| Compound | Space group | Case | Theory | Result |
|---|---|---|---|---|
| LaTa₇O₁₉ | P6̄c2 | - | r2SCAN meta-GGA | shear modulus μ 36.2 GPa; elastic modulus (E) 102 GPa; Poisson coefficient 0.42; density 8.40 g/cc; bulk modulus under hydrostatic loading 201 GPa; universal anisotropy index (5G_V/GR + KV/KR − 6) 36 |
| BaN₂F | Pmmn | - | r2SCAN meta-GGA | volume per atom 17.2 Å^3/atom |
| KTl₂LaCl₆ | P2₁/c | - | r2SCAN+rVV10 | energy above the ground-state hull 59 meV per atom; cohesive energy 3.83 eV per atom; density 4.17 g/cc; ΔEf with SOC -2.020 eV per atom |
| SiO₂ | C2/c | - | r2SCAN shifted to the HSE06 gap | threshold energy for direct absorption of 1 per micrometer 9.10 eV; calculated onset–gap separation (E_onset − E_gap) 1.66 eV; threshold energy for direct absorption of 10 per micrometer 9.53 eV; α_direct at λ = 589 nm 0.00 per μm; limiting efficiency of a 0.5-micrometre-thick solar cell based on the direct absorption spectrum 0.0 % |
| La₈CuIn₂ | C2/m | - | r2SCAN meta-GGA | bare conduction-electron plasma energy Ep 2.05 eV; lowest bare plasma energy over all polarisations 1.80 eV; lowest plasmon energy ħω_pl 11.28 eV; −ε1/ε2 at 633 nm 0.34; solar absorptance of an opaque sample 36 %; luminous transmittance of a 10 nm thick film 20 % |
| MnSb2Te4 | C2/m | (001) surface, ending in Te over Sb, from the bulk band edges | HSE06 hybrid DFT | surface ionisation energy 4.71 eV |
| Ir3Si2 | P-3m1 | - | MACE-MPA-0 (machine-learned potential) | Voigt–Reuss–Hill shear modulus 99.05 GPa; VRH Young's modulus 263.4 GPa; elastic stiffness coefficient c11 408.4 GPa; elastic stiffness coefficient c12 201.0 GPa; elastic stiffness coefficient c13 206.1 GPa; elastic stiffness coefficient c33 301.6 GPa |
| AgCuP₂O₆ | C2/c | - | r2SCAN meta-GGA | me* 0.64 m0 |